When Y3Te2Se in I4/mmm is calculated with r2SCAN+rVV10, the spectral position of the reflectivity minimum is 440 nm and the minimum reflectance of the dip is 14 %.
When SrPt2ZnIn in I-4m2, #119 is calculated with r2SCAN, the Sr-4d N(EF) per eV per Sr atom is 0.31, the Pt-5d N(EF) per eV per Pt atom is 0.26, the Zn-3d N(EF) per eV per Zn atom is 0.007, the In-5s N(EF) per eV per In atom is 0.090 and the In-5p N(EF) per eV per In atom is 0.54.
When scheelite-type PbMoO4 (at 300 K) is calculated with r2SCAN, the lattice contribution to the thermal conductivity parallel to a is 1.4 W/(m·K), the κph ∥ b is 1.4 W/(m·K) and the phonon thermal conductivity parallel to c is 1.2 W/(m·K). In the lab, PbMoO4 (I41/a) shows a thermal conductivity of 1.5 W/(m K) (same along a and c) and a thermal conductivity of 1.5 W/(m K) (along c).
We ran HSE06 on GdNb2N4 in Cmcm and found that its calculated energy gap is 0.00 eV.
We ran r2SCAN on CaZr3N4 in Pm-3m, #221 and found that its net spin moment is 0.00 μB per atom.
We ran r2SCAN on CaLaInSn in Pmmm, #47 and found that its spectral width of the indefinite-permittivity range is 0.00 eV and its mean ε2 over 800–2500 nm (interband only, no Drude term) is 29.
We ran r2SCAN with spin–orbit coupling on Sb4Se3S3 in P21/m, #11 (remark: The undoped crystal's own electrons and holes change the coefficient by 10 μV/K or more up to 10¹⁸ per cm³ at 900 K, and the second set's often at heavier doping and lower temperature too. Those values hang on the gap, and on giving electrons and holes the same relaxation time. r2SCAN usually makes a gap too narrow. HSE06 gives these bands a gap of 1.47 eV) and found that its thermoelectric power of the undoped crystal along its lowest-resistivity direction at 600 K is -792 μV K⁻¹, its thermoelectric power of the undoped crystal along its lowest-resistivity direction at 900 K is -532 μV K⁻¹, its Seebeck coeff. (intrinsic, 2nd most conductive direction, 600 K) is -68 μV K⁻¹, its Seebeck coeff. (intrinsic, 2nd most conductive direction, 900 K) is -159 μV K⁻¹, its intrinsic S at T = 600 K along the principal axis with the smallest σ is 93 μV K⁻¹ and its intrinsic S at T = 900 K along the principal axis with the smallest σ is -28 μV K⁻¹.
We ran r2SCAN+rVV10 on amorphous Ta2O5–TiO2 (42.9 mol% Ta2O5, 57.1 mol% TiO2) (remark: a learned potential made the glass) and found that its electronic dielectric constant is 4.85 and its static permittivity εs is 25.5.
When a pair made of a substitutional B impurity at the Mg site and a substitutional N impurity at the O site in MgO in Fm-3m, #225 is calculated with r2SCAN, the metastable ε(3+/2+) − Ev is 0.87 eV, the metastable ε(2+/+) − Ev is 0.12 eV, the metastable ε(+/0) − Ev is 0.48 eV, the metastable ε(0/-) − Ev is 5.43 eV and the metastable ε(-/2-) − Ev is 5.36 eV.
When Tl2Hg3Te4 in C2/c, #15 is calculated with r2SCAN with spin–orbit coupling, the energy separation of the spin-split valence bands is 0.00 meV, the spin-splitting parameter α of the valence band is 0.00 eV Å, the conduction band spin-splitting energy is 0.00 meV and the spin-splitting parameter α of the conduction band is 0.00 eV Å.
When Li2CaTa2O7 in I4/mmm, #139 is calculated with HSE06, the calculated energy gap is 3.66 eV.
When BSCl in Pnma, #62 is calculated with r2SCAN with spin–orbit coupling, the energy separation of the spin-split valence bands is 0.00 meV, the spin-splitting parameter α of the valence band is 0.00 eV Å, the conduction band spin-splitting energy is 0.00 meV and the spin-splitting parameter α of the conduction band is 0.00 eV Å.
We ran r2SCAN+rVV10 shifted to the HSE06 gap on CsTlCl3 in I4/m and found that its ordinary-ray index of refraction at a wavelength of 589 nm is 2.37 and its c-axis refractive index at 589 nm is 2.47.
When GaPOS3 in P1, #1 is calculated with r2SCAN, the lowest zone-center optical phonon frequency (negative if imaginary) is 94.66 cm⁻¹, the direction-averaged optical dielectric constant is 4.416 and the orientationally averaged refractive index in the long-wavelength limit is 2.101.
When Y8Ge5Te in I-4 is calculated with r2SCAN, the D(EF) with spin-orbit interaction is 0.55 per eV per atom.
When Sr2CaPd2Pt7 in R-3m is calculated with r2SCAN, the Sr-4d N(EF) per eV per Sr atom is 0.12, the Ca-3d N(EF) per eV per Ca atom is 0.11, the Pd-4d N(EF) per eV per Pd atom is 0.54 and the Pt-5d N(EF) per eV per Pt atom is 0.62.